Calculated properties

* NiGaO3 (Pna21): r²SCAN+U density 5.95 g/cm3, decomposition energy ΔEd (compound minus competing phases) 108 meV/atom
* TeO2 (Ima2), holes: HSE06 with spin–orbit coupling Seebeck coefficient S at T = 600 K and doping concentration 1e+18 cm⁻³ 742 μV K⁻¹, Seebeck coefficient S at T = 600 K and doping concentration 1e+19 cm⁻³ 544 μV K⁻¹, Seebeck coefficient S at T = 600 K and doping concentration 1e+20 cm⁻³ 346 μV K⁻¹, Seebeck coefficient S at T = 600 K and doping concentration 1e+21 cm⁻³ 158 μV K⁻¹
* orthorhombic CaSc2O4(001) on cubic InSb(110): r²SCAN+rVV10 interfacial work of separation 0.619 J m-2, shortest nearest-neighbour distance across the interface 2.16 Å, interface dipole -0.540 eV
* ZnCd5S5Te (P3m1, #156): GGA-PBEsol K0 58 GPa
* Zn2Sr2Si3 (Cmcm, #63): r2SCAN meta-GGA density 4.38 g/cm3
* KLiPu2Cl8 (P2/m): r²SCAN+rVV10 shifted to the HSE06 gap direct absorption onset at α = 1 μm⁻¹ 4.40 eV, theoretical E_onset − Eg 0.74 eV, direct absorption onset at α = 10 μm⁻¹ 6.10 eV, 589 nm absorption coefficient due to k-conserving transitions 0.00 per μm, theoretical maximum power conversion efficiency of a 0.5 μm thick solar cell from direct absorption 0.0 %
* Cs2KNpF6 (R-3m): r²SCAN shifted to the HSE06 gap refractive index for 589 nm light polarised normal to the c axis 1.53, index of refraction for c-polarized light (589 nm) 1.50
* Ba3NF3 (P21/m, #11), C_N center: DD-RSH-CAM charge-state transition level (0/+) referenced to the VBM 1.86 eV, charge-state transition level (0/+) under the CBM 1.61 eV, charge-state transition level (−/0) referenced to the VBM 2.59 eV, charge-state transition level (−/0) under the CBM 0.88 eV